DFT results

## WTe2 (space group R3m)
rVV10 results
cell volume (hexagonal axes, 9 atoms): 240.8 Å³

## PbSnTe2 (space group R-3m)
DFT (r2SCAN) results
cell volume (hexagonal axes, 12 atoms): 401.8 Å³

## Hg3ZnS2Se2 (space group Pmm2)
PET-OMAD-S (machine-learned potential) results
cell volume: 202.0 Å³
number of formula units Z: 1

## Li2AgI3 (space group P-3m1)
optB86b-vdW results
cell volume: 162.5 Å³
number of formula units Z: 1

## CaRu2P2 (space group I4/mmm)
DFT (PBEsol) results
cell volume: 156.9 Å³
number of formula units Z: 2

## Sc2AsSe (space group I41/amd)
DFT (r2SCAN) results
cell volume (Z = 4): 327.2 Å³
volume per atom: 20.45 Å³

## FeNiTe2 (space group P-3m1)
DFT-LDA results
cell volume (4 atoms): 68.41 Å³

## LiNiO2 (lithium nickel dioxide) (space group I41/amd)
DFT (r2SCAN) results
cell volume (16 atoms): 129.9 Å³

## Hf5C2 (space group Cm)
DFT (r2SCAN) results
cell volume: 2158 Å³
number of atoms in the cell: 126

## ordered Hf0.5Zr0.5 (space group P-6m2)
AM05 results
cell volume (2 atoms): 44.24 Å³

## ZrNbAl (space group I4/mmm)
DFT (PBEsol) results
cell volume: 227.6 Å³
number of formula units Z: 4
volume per atom: 18.97 Å³

## Ga2AlSb3 (space group C2221)
DFT (r2SCAN) results
cell volume (Z = 4): 697.3 Å³

## CaBi2O6 (space group P-31m)
MACE-MPA-0 (machine-learned potential) results
cell volume (9 atoms): 138.6 Å³
volume per atom: 15.40 Å³

## Ni15Al4 (space group P4/mmm)
DFT (PBEsol) results
cell volume (19 atoms): 211.4 Å³

## PuTa6Cl18 (space group R-3)
r2SCAN+U results
cell volume (hexagonal axes, Z = 3): 1994 Å³
volume per atom: 26.59 Å³

## In3AlAs2Sb2 (space group Fmm2)
DFT (r2SCAN) results
cell volume: 966.3 Å³
number of formula units Z: 4

## AcIr2B2 (space group I4/mmm)
DFT (r2SCAN) results
cell volume: 165.3 Å³
number of atoms in the cell: 10

## RbCuC2 (space group P42/mmc)
DFT (r2SCAN) results
cell volume (Z = 2): 199.7 Å³

## zinc-blende aluminum monophosphide (space group F-43m)
DFT (PBEsol) results
cell volume (Z = 4): 163.6 Å³

## Y2BiSbO8 (space group Cmmm)
DFT (r2SCAN) results
cell volume: 332.6 Å³
number of formula units Z: 2

## eulytine (bismuth orthosilicate)
r2SCAN+D4 results
cell volume (76 atoms): 1081 Å³

## CdHg3Se4 (space group I-42m)
SOGGA results
cell volume (16 atoms): 455.2 Å³
volume per atom: 28.45 Å³

## ZrInSn2 (space group P4/mmm)
optB88-vdW results
cell volume: 95.90 Å³
number of atoms in the cell: 4

## Cu2AlSi (space group Fm-3m)
DFT (r2SCAN) results
cell volume (Z = 4): 207.7 Å³